DFT results

r2SCAN gives PuGa2 (space group P6/mmm, #191) a cell volume (Z = 1) of 60.32 Å³ and a volume per atom of 20.11 Å³.
r2SCAN+SOC predicts that WNb3C3 (space group R3m, #160) has a cell volume (hexagonal axes) of 254.4 Å³ and a number of formula units Z of 3.
PBEsol predicts that SmSeF (space group R-3m, #166) has a cell volume (hexagonal axes, Z = 6) of 398.0 Å³.
vdW-DF-C09 gives ordered Mg0.5Cd0.25Zn0.25Se0.5S0.5 (space group Cm, #8) a cell volume of 390.6 Å³, a number of atoms in the cell of 16 and a volume per atom of 24.41 Å³.
r2SCAN gives Hf10Ge7 (space group P-31m, #162) a cell volume of 318.6 Å³ and a number of atoms in the cell of 17.
r2SCAN+SOC gives Cs2TaBrCl3I2 (space group Fmm2, #42) a cell volume (Z = 4) of 1328 Å³.
r2SCAN+U+rVV10 gives CsFeCl4 (cesium tetrachloroferrate(III)) (space group C2/m, #12) a cell volume (Z = 4) of 624.5 Å³.
PET-OMat-S (machine-learned potential) gives Ru2O5 (space group C2/m, #12) a cell volume of 181.6 Å³ and a number of formula units Z of 2.
SevenNet-l3i5 (machine-learned potential) predicts that Na2Ta2Se3S (space group P3m1) has a cell volume of 161.9 Å³ and a number of atoms in the cell of 8.
MACE-MPA-0 (machine-learned potential) gives Al3Ga2As5 (space group R3m, #160) a cell volume (hexagonal axes) of 704.8 Å³ and a number of formula units Z of 3.
r2SCAN gives MnPtF6 (space group R-3, #148) a cell volume (hexagonal axes, Z = 3) of 319.6 Å³ and a volume per atom of 13.32 Å³.
r2SCAN+D3(BJ) predicts that P8SeS3 (space group Cm, #8) has a cell volume of 478.3 Å³ and a number of formula units Z of 2.
MACE-MPA-0 (machine-learned potential) gives MgHf2O5 (space group Cmcm, #63) a cell volume (Z = 4) of 434.2 Å³.
r2SCAN+rVV10 predicts that NH4FeF4 (space group I-4c2) has a cell volume of 355.6 Å³ and a number of atoms in the cell of 40.
rev-vdW-DF2 gives Mo3TiSe4Te4 (space group Pm, #6) a cell volume (12 atoms) of 281.0 Å³.
r2SCAN gives MoSe3 (molybdenum triselenide) (space group Imma, #74) a cell volume (16 atoms) of 366.7 Å³ and a volume per atom of 22.92 Å³.